- Zr5NbB3C2 (space group C2/m): PBEsol unit cell volume 315.5 Å³, number of atoms in the cell 22
- Cu3TiP4O16 (space group Pm): r2SCAN volume of the conventional unit cell (24 atoms) 295.0 Å³, volume per atom 12.29 Å³
- lithium telluride (space group P4/nmm): HSE06 cell volume 127.0 Å³, number of formula units Z 2
- BaSr4O5 (space group R-3m): r2SCAN cell volume (hexagonal axes) 536.7 Å³, number of formula units Z 3
- CoLaPS (space group P4/nmm): PBEsol unit cell volume 140.4 Å³, number of formula units Z 2
- CdSr2Sb2 (space group Cmc21): PBEsol cell volume 652.1 Å³, number of atoms in the cell 20
- Y2AgO2 (space group I4/mmm): MACE-MPA-0 (machine-learned potential) unit cell volume (10 atoms) 186.6 Å³
- Ag3PtNb2 (space group Pmm2): PET-OMat-S (machine-learned potential) volume of the unit cell (Z = 1) 102.6 Å³, volume per atom 17.11 Å³
- PdCu2Cl4 (space group P21/c): r2SCAN+rVV10 cell volume (Z = 2) 279.7 Å³
- manganese (space group Im-3m): PET-OMat-S (machine-learned potential) (remark: not the ground state) volume of the unit cell 22.61 Å³, number of atoms in the cell 2, volume per atom 11.31 Å³
- platinum monoboride (space group P-3m1): TM cell volume V (Z = 2) 45.25 Å³
- copper scandium oxide (space group P-6m2): PBEsol volume of the unit cell 48.16 Å³, number of formula units Z 1
- Pd2ScCd2 (space group C2/m): BEEF-vdW volume of the unit cell (Z = 2) 188.8 Å³
- Sn3FeCo2 (space group Cmmm): HSE12s (remark: not the ground state; doubtful) unit cell volume (Z = 2) 239.8 Å³
- C12H8MnN10 (space group P-1): r2SCAN+rVV10 conventional cell volume 350.0 Å³, number of formula units Z 1
- Pt2B (space group Pnnm): r2SCAN cell volume 78.53 Å³, number of atoms in the cell 6, volume per atom 13.09 Å³
- LiAlC2N4 (space group Pbcn): r2SCAN conventional cell volume 316.2 Å³, number of atoms in the cell 32
- AlIn3P3Sb (space group Cm): r2SCAN+D3(BJ) unit cell volume 415.9 Å³, number of formula units Z 2
- CGe2Si5 (space group P3m1): PBEsol volume of the unit cell 146.6 Å³, number of formula units Z 1, volume per atom 18.32 Å³
- PoTe3Cl4 (space group Cm): r2SCAN+D3(BJ)-ATM volume of the conventional unit cell (16 atoms) 483.2 Å³, volume per atom 30.20 Å³
- Ag16In8Al8OSe31 (space group P1): HSEsol unit cell volume (64 atoms) 1613 Å³
- Ga2In6As4SbP3 (space group Fmm2): r2SCAN cell volume V 1708 Å³, number of formula units Z 4
- Hg2MgSe3 (space group C2): PBEsol conventional cell volume (Z = 2) 292.1 Å³, volume per atom 24.34 Å³
- W2Co (space group I4/mcm): PBEsol volume of the unit cell 165.8 Å³, number of atoms in the cell 12, volume per atom 13.81 Å³
- Sn11C (space group P3m1): r2SCAN+SOC volume of the unit cell 385.0 Å³, number of atoms in the cell 12, volume per atom 32.08 Å³
- barium diselenide (space group I4/mcm): PET-MAD-S 1.6 (machine-learned potential) unit cell volume 380.3 Å³, number of formula units Z 4, volume per atom 31.69 Å³
- Pd2La2Te (space group P4/mbm): r2SCAN+rVV10 unit-cell volume (Z = 2) 246.3 Å³
- anatase-type tin dioxide: PBEsol cell volume V (Z = 4) 165.4 Å³, volume per atom 13.79 Å³
- Ca2Y3LuO8 (space group Cm): MACE-MPA-0 (machine-learned potential) unit cell volume (28 atoms) 398.0 Å³, volume per atom 14.21 Å³
- Ru2NbTi (space group P4/mmm): PBEsol volume of the unit cell (Z = 1) 59.04 Å³
- BiY5Sb4 (space group R-3m): r2SCAN+rVV10 volume of the conventional unit cell (hexagonal axes) 895.8 Å³, number of formula units Z 3
- Ni2SbTe (space group Pbcm): r2SCAN unit cell volume 283.4 Å³, number of formula units Z 4